DFT results

crystal	symmetry	system	theory	remark	result
Ba<sub>2</sub>BiZnS<sub>5</sub>	#36	-	r²SCAN+rVV10	-	d<sub>NN</sub>(Zn–S) 2.28 Å; d<sub>NN</sub>(Bi–S) 2.61 Å; d<sub>NN</sub>(Ba–S) 3.06 Å
inverse trirutile V<sub>2</sub>WO<sub>6</sub>	-	u: 8.0, double counting: following, bands: pbesol, kelvin: 600	PBEsol+DMFT at 600 K with U = 8 eV, paramagnetic	-	paramagnetic DMFT band gap 1.1 eV; max. long-lived local moment m<sub>z</sub> (DMFT, PM phase) 1.92 μB; highest DMFT-calculated instantaneous local moment along the quantization axis 2.15 μB
Sc<sub>2</sub>WRu<sub>3</sub>	#164	-	DFT (r2SCAN)	-	interband contribution to ε<sub>2</sub> at 0.5 eV 28; interband contribution to ε<sub>2</sub> at 0.75 eV 37; interband contribution to ε<sub>2</sub> at 1 eV 27; interband contribution to ε<sub>2</sub> at 1.25 eV 27; interband contribution to ε<sub>2</sub> at 1.5 eV 31; interband contribution to ε<sub>2</sub> at 2 eV 32
Ca<sub>2</sub>PtGeSi<sub>2</sub>	#69	-	hybrid DFT (HSE06)	-	calculated electronic band gap 0.00 eV
Tl<sub>2</sub>HgSnCl<sub>4</sub>	#12	-	DFT (r2SCAN)	-	r2SCAN E<sub>g</sub> w/o SOC 1.91 eV
Cs<sub>2</sub>K<sub>2</sub>HgBi<sub>2</sub>	#166	-	hybrid DFT (HSE06)	-	calculated smallest direct gap 1.02 eV; calculated SOC-corrected band gap 0.51 eV; calculated minimum vertical band gap in the presence of SOC 0.51 eV
Sr3CuSb2O9	C2/m	-	DFT (r2SCAN)	-	hole effective mass along [010] 0.77 m₀; hole eff. mass (16° from [10−1]) 18 m₀
YScZn2	Fm-3m	-	DFT-PBEsol	-	lowest optical phonon frequency at Γ (imaginary shown as negative) 111.0 cm-1; electron-phonon coupling constant λ 0.469; conduction-electron mean free path at 300 K 2.615 nm
NaMgCrCl<sub>6</sub>	#163	-	r²SCAN+U	-	m<sub>h</sub> (∥ ab) 7.1 m₀; c-axis hole effective mass 4.5 m₀
β-ZnB₄O₇	-	-	hybrid DFT (HSE06)	-	optical dielectric constant 3.06; n 1.75; Δn 0.027; R (below E<sub>g</sub>) 0.074; electronic part of the polarisability (α<sub>el</sub>) 8.80 Å³ per formula unit
SrHfSb2O8	P-3m1	-	hybrid DFT (HSE06)	-	strong-absorption edge at α = 10 × 10⁴ cm⁻¹ 5.020 eV; optical reflectance for 589 nm light 9.196 %; refractive index at 589 nm 1.871; extinction coefficient at 589 nm 0.000; refractive index at 193 nm 2.013; extinction coefficient at 193 nm 0.711
Na<sub>2</sub>AcPuSe<sub>4</sub>	#10	-	r²SCAN+rVV10	-	electric field gradient V<sub>zz</sub> at Ac 10.4 ×10²¹ V/m²; EFG asymmetry (Ac) 0.54
WGe2	I4/mmm	+0.5% uniaxial strain along [110]	hybrid DFT (HSE06)	without LO-TO splitting	highest optical phonon frequency at Γ 283 cm-1
LiSrP	#166	-	PET-OMat-S (machine-learned potential)	-	bulk modulus K 33 GPa
InO	#139	-	HSE06 + spin-orbit coupling	-	intrinsic thermopower at 900 K -346 uV/K
M-type LuTaO<sub>4</sub>	-	at 300 K	DFT (r2SCAN)	-	third-order force as a percentage of the second-order force for classical thermal displacements 14; four-phonon scattering as a percentage of all scattering of heat-carrying phonons 5; wave-like tunneling share of κ<sub>L</sub> in percent 7
MgMoBr<sub>6</sub>	#148	-	hybrid DFT (HSE06)	-	lowest optical phonon frequency at Γ (imaginary shown as negative) 58.28 cm-1
Be3N2	Ia-3	electrons	HSE06 + spin-orbit coupling	-	peak thermoelectric power factor per relaxation time at 600 K for a thermopower magnitude of 100 μV/K or more 17 ×10¹⁰ W/(m K² s)
amorphous Si95Al5 oxynitride with 24% N	-	-	r²SCAN+rVV10	a learned potential made the glass	electronic dielectric constant 2.59; static dielectric constant 4.96
LiRhIn<sub>2</sub>	#225	-	DFT-PBEsol	-	second-order elastic constant C<sub>44</sub> 72.36 GPa; Voigt-Reuss-Hill Poisson ratio ν<sub>VRH</sub> 0.322; v<sub>L</sub> (polycrystal) 4.355 km/s; polycrystalline shear wave velocity 2.232 km/s; θ<sub>D</sub> from the mean sound velocity 291.8 K
Rb<sub>3</sub>CeY<sub>2</sub>Te<sub>6</sub>	#12	-	r²SCAN+rVV10 shifted to the HSE06 gap	-	refractive index n (λ → ∞) 2.24; optical dielectric constant 5.04; refractive index at 589 nm 2.36; optical birefringence (λ → ∞) 0.109; birefringence (λ = 589 nm) 0.144; E<sub>onset</sub> (direct absorption, α = 1/μm) 3.59 eV
YPt<sub>8</sub>Sb<sub>2</sub>	#12	-	DFT (r2SCAN)	-	worst-axis ρ<sub>0λ</sub> 39.4 ×10⁻¹⁶ Ω m²
HfCo<sub>3</sub>B<sub>2</sub> (0001)	#191	outermost layer a half-occupied layer of HfB<sub>2</sub>, subsurface 3 Co	DFT (r2SCAN)	-	mean tensile surface stress (τ<sub>11</sub> + τ<sub>22</sub>)/2 1.7 N/m
Bi7Ta3O18	P1	-	DFT (r2SCAN)	-	number of electrons in occupied 2p states per O atom 5.0; occupied O 2p band center relative to the valence band maximum -2.77 eV
Y<sub>3</sub>RuAl<sub>3</sub>Si<sub>2</sub>	#189	-	DFT (r2SCAN)	-	reflectivity (450 nm) 51 %; reflectivity (550 nm) 46 %; reflectivity (633 nm) 47 %; reflectivity (650 nm) 48 %
Sr<sub>2</sub>Ni<sub>3</sub>Si<sub>2</sub>	#51	-	DFT (r2SCAN)	-	interband contribution to ε<sub>2</sub> at 0.5 eV 46; interband contribution to ε<sub>2</sub> at 0.75 eV 36; interband contribution to ε<sub>2</sub> at 1 eV 25; interband contribution to ε<sub>2</sub> at 1.25 eV 27; interband contribution to ε<sub>2</sub> at 1.5 eV 23; interband contribution to ε<sub>2</sub> at 2 eV 12
AgZnGa<sub>2</sub>	#15	-	DFT (r2SCAN)	-	electric field gradient V<sub>zz</sub> at Ag -5.63 ×10²¹ V/m²; EFG asymmetry (Ag) 0.23; electric field gradient V<sub>zz</sub> at Zn -3.51 ×10²¹ V/m²; EFG asymmetry (Zn) 0.70; Zn quadrupolar coupling magnitude 10.3 MHz; highest NQR transition frequency for Zn 2.88 MHz
CoAg2Ni6Cu6	Fmm2	-	DFT-PBEsol	-	V/N 11.6 Å³/atom
CeAgTeS	#166	-	r²SCAN+rVV10	-	E<sub>f</sub> -1.40 eV atom⁻¹
zircon (ZrSiO<sub>4</sub>)	-	interstitial H (H<sub>i</sub>), in the growth that favours it most	r²SCAN with HSE06 band edges	-	defect formation energy at the valence band maximum (q = +1) -1.88 eV; defect formation energy at the valence band maximum (q = -1) 7.37 eV
Sc<sub>11</sub>Nb<sub>3</sub>O<sub>24</sub>	#1	Ti incorporated on the Nb sublattice (Ti<sub>Nb</sub>), site 1a at 0.1 0.58 0.29	r²SCAN with HSE06 band edges	further charges may be stable	ZPL (e⁻ capture at q = 0) 3.92 eV; relaxation energy for electron capture in charge state 0 1.08 eV; mean phonon energy ħω for electron capture at q = 0 59 meV; lower limit of the Huang-Rhys parameter for electron capture at q = 0 18.4; classical electron capture barrier ΔE<sub>b</sub> (initial charge 0) 1.86 eV; peak photon energy emitted if electron capture by the 0 charge state is radiative 2.84 eV
BaCuInSe3	Cmcm	-	DFT (r2SCAN)	-	r2SCAN E<sub>g</sub> w/o SOC 0.28 eV